DFT results

| compound | space group | case | method | remark | result | experiment |
|---|---|---|---|---|---|---|
| tetragonal PdRh₅ | P4/mmm, #123 | - | MS-PBEl | - | density of states within about 0.2 eV of the Fermi level 1.375 states/eV per atom | - |
| monoclinic RaN₂ | C2/c, #15 | - | TASK | - | density of states within about 0.2 eV of the Fermi level 0.600 states/eV per atom | - |
| tetragonal Rh₄Ir | I4/m, #87 | - | SCAN | - | density of states within about 0.2 eV of the Fermi level 1.187 states/eV per atom | - |
| LaNi2AsN | Cmcm | +3% shear strain between [001] and [010] | DFT (r2SCAN) | - | density of states within about 0.2 eV of the Fermi level 0.665 states/eV per atom; energy relative to the unstrained cell 3.037 meV/atom; shear stress 2.217 GPa | - |
| CaScCu2Ge2 | P-3m1 | (11-20) surface, 4.2 Å film | DFT (r2SCAN) | - | density of states within about 0.2 eV of the Fermi level 0.581 states/eV per atom | - |
| cubic RhMo₂ | Fd3̄m, #227 | - | HISS | - | density of states within about 0.2 eV of the Fermi level 0.400 states/eV per atom | - |
| tetragonal ordered Mg₀.₅Zn₀.₅Cu | P4/mmm, #123 | - | HISS+SOC | - | density of states within about 0.2 eV of the Fermi level 0.208 states/eV per atom | - |
| hexagonal Zn₃Ni₂Y | P6/mmm, #191 | - | r2SCAN+rVV10 | - | density of states within about 0.2 eV of the Fermi level 0.600 states/eV per atom | - |
| cubic RhNb | Pm3̄m, #221 | - | vdW-DF-cx+SOC | - | density of states within about 0.2 eV of the Fermi level 1.748 states/eV per atom | - |
| rhombohedral CrBaF₆ | R3̄m, #166 | - | r2SCAN+rVV10 | doubtful: the run may have ended in a false, metastable or unconverged electronic or spin state | density of states within about 0.2 eV of the Fermi level 0.629 states/eV per atom; spin polarisation near the Fermi level 100 % | - |
| (100)-oriented monoclinic AlAg₃ surface | C2/m, #12 | 6.0 Å thin film | DFT (PBEsol) | - | density of states within about 0.2 eV of the Fermi level 0.341 states/eV per atom | - |
| tetragonal In₂Pt₂CdAl | P4̄m2, #115 | in the MgCdPt₂In₂ lattice | r2SCAN+SOC | - | density of states within about 0.2 eV of the Fermi level 0.370 states/eV per atom | - |
| LiAl3 | Cmmm | on the lattice of ZnAl3 | hybrid DFT (HSE06) | - | density of states within about 0.2 eV of the Fermi level 0.358 states/eV per atom; mean Fermi velocity 10.81 10⁵ m/s | - |
| orthorhombic Pt₄Ir₃ | Imm2, #44 | - | hybrid DFT (HSE06) | - | density of states within about 0.2 eV of the Fermi level 1.034 states/eV per atom | - |
| triclinic AlLi₇ | P1̄, #2 | in the Ag₇Al lattice | DFT (PBEsol) | - | density of states within about 0.2 eV of the Fermi level 0.379 states/eV per atom | - |
| L12 Pt₃Cr | - | under biaxial strain of -0.75% in the (001) plane | r2SCAN+SOC | - | density of states within about 0.2 eV of the Fermi level 1.192 states/eV per atom; largest spin moment on one atom 3.189 μB; largest orbital moment on one atom, in size 0.149 μB | unstrained Pt3Cr (Pm-3m): ordered moment = 2.22 μB (for Cr, 300 K, ordered alloy) |
| monoclinic Cu₂Ge₂PBi₃ | C2, #5 | in the Cu₂Sn₂PBi₃ lattice | DFT (r2SCAN) | - | density of states within about 0.2 eV of the Fermi level 0.251 states/eV per atom | - |
| Ca2Ir2Al | Immm | -1.5% uniaxial strain along [001] | DFT (PBEsol) | - | density of states within about 0.2 eV of the Fermi level 0.417 states/eV per atom; energy relative to the unstrained cell 1.577 meV/atom; uniaxial stress, positive in tension -1.669 GPa | - |
| hexagonal Ga₂Ni₄TiY | P6̄m2, #187 | in the YScNi₄Ga₂ lattice | DFT (r2SCAN) | - | density of states within about 0.2 eV of the Fermi level 0.712 states/eV per atom | - |
| tetragonal RuTa₂Ge₂ | P4/mbm, #127 | - | hybrid DFT (HSE06) | - | density of states within about 0.2 eV of the Fermi level 0.143 states/eV per atom | - |
| ZrTiTe4 | P2/m | -1.2% biaxial strain in the (100) plane | HSE06+D3(BJ) | doubtful: the average over energy may be far from the value at the Fermi level itself, and can even change the other way | density of states within about 0.2 eV of the Fermi level 0.208 states/eV per atom | - |
| CoPtCu5 | R3m | -2.4% biaxial strain in the (0001) plane | DFT (r2SCAN) | - | density of states within about 0.2 eV of the Fermi level 0.387 states/eV per atom; spin polarisation near the Fermi level -25.26 %; largest spin moment on one atom 1.952 μB; mean in-plane stress, positive in tension -11.34 GPa | - |
| orthorhombic Ni₃RuGe₂Si₂ | Amm2, #38 | +2% strain applied along the [010] axis | DFT (PBEsol) | - | density of states within about 0.2 eV of the Fermi level 0.193 states/eV per atom; energy relative to the unstrained cell 1.340 meV/atom; uniaxial stress, positive in tension 2.097 GPa | - |
| (100)-oriented orthorhombic InMg₅ surface | Amm2, #38 | 8.1 Å thin film | DFT (r2SCAN) | doubtful | density of states within about 0.2 eV of the Fermi level 0.340 states/eV per atom | - |
| PdIn | Pm-3m | +0.8% uniaxial strain along [110] | DFT (PBEsol) | - | density of states within about 0.2 eV of the Fermi level 0.347 states/eV per atom; mean Fermi velocity 10.03 10⁵ m/s; energy relative to the unstrained cell 0.218 meV/atom; uniaxial stress, positive in tension 0.740 GPa | - |
| A15 BiNb₃ | - | - | HSEsol | - | density of states within about 0.2 eV of the Fermi level 0.208 states/eV per atom | - |
| W2TaS2Se2Te2 | P3m1 | - | rev-vdW-DF2 | - | density of states within about 0.2 eV of the Fermi level 0.465 states/eV per atom | - |
| tetragonal InRhIrTi | I4̄m2, #119 | under biaxial strain of +1% in the (001) plane | DFT (LDA) | - | density of states within about 0.2 eV of the Fermi level 0.303 states/eV per atom; mean Fermi velocity 6.036 10⁵ m/s; energy relative to the unstrained cell 2.313 meV/atom; mean in-plane stress, positive in tension 2.730 GPa | - |
| hexagonal Hf₄SiC₂As | P6̄m2, #187 | - | rev-vdW-DF2 | - | density of states within about 0.2 eV of the Fermi level 0.338 states/eV per atom | - |
| orthorhombic MoTaCN | Pmm2, #25 | - | DFT (PBEsol) | - | density of states within about 0.2 eV of the Fermi level 0.111 states/eV per atom; shear modulus (Hill average) 255.5 GPa; Young's modulus (Hill average) 621.0 GPa; Drude plasma energy (mean over directions) 2.195 eV; Poisson's ratio (Hill average) 0.215; longitudinal speed of sound in a polycrystal 7.640 km/s | - |
| 1T-zirconium ditelluride | P3̄m1, #164 | +0.8% strain applied along the [11̄00] axis | r2SCAN+D3(BJ) | - | density of states within about 0.2 eV of the Fermi level 0.220 states/eV per atom; mean Fermi velocity 3.790 10⁵ m/s; energy relative to the unstrained cell 0.418 meV/atom; uniaxial stress, positive in tension 0.555 GPa | - |
| orthorhombic PbSiCSn | Pmm2, #25 | - | mBEEF | doubtful | density of states within about 0.2 eV of the Fermi level 0.325 states/eV per atom | - |